Calculated properties

compound	space group	system	method	a-axis lattice thermal conductivity of a single 100 nm grain [W/mK]	lattice thermal conductivity κL of an individual 100 nm crystallite along the b axis [W/mK]	c-axis lattice thermal conductivity of a single 100 nm grain [W/mK]
F₆GeNi	R3̄	at 300 K	r²SCAN+U	5.8	5.8	7.7
HoOF	R-3m	at 300 K	r2SCAN	5.3	5.3	3.5
O₈P₂W	C2/m	at 300 K	r²SCAN+rVV10	0.92	5.5	4.0
Sc2CF2	R-3m	at 600 K	r²SCAN+rVV10	11	11	1.4
barium lanthanum bismuth sulfide (Ba₃LaBiS₆)	R3̄c	at 300 K	r²SCAN+rVV10	0.93	0.93	1.4
gadolinium yttrium oxide (GdY₃O₆)	C2	at 300 K	r2SCAN	4.4	4.6	4.5
aluminum(III) oxide	C2/m	at 300 K	r2SCAN	6.5	10	9.1
ScOF	P21/c	at 300 K	r2SCAN	5.2	4.7	5.8
strontium diselenite	P1̄	at 300 K	r2SCAN	1.2	1.0	0.88
ordered Mg₀.₅Zn₀.₅SiP₂	I4̄	at 600 K	r2SCAN	4.4	4.4	4.1
Ca3C3Se	P-6m2	at 300 K	r2SCAN	1.8	1.8	1.7
Dy3NiGaSe7	P63	at 300 K	r2SCAN	0.67	0.67	0.97
zinc tantalum nitride (Zn₂TaN₃)	Cmc2₁	at 300 K	r2SCAN	9.9	10	12
Mn2GaCr3S8	R-3m	at 300 K	r2SCAN	5.1	5.1	4.8
B₂BiFeO₆	R3̄	at 300 K	r²SCAN+U	3.8	3.8	3.0
scandium sesquiselenide	P2₁/m	at 600 K	r²SCAN+rVV10	1.1	2.4	1.0